First-principles data

Cs2NaHgF6 [Fm-3m] / r2SCAN / Curie temperature: 86 K / T_MF: 108 K / Θ_CW: 108 K / magnon bandwidth W: 74 meV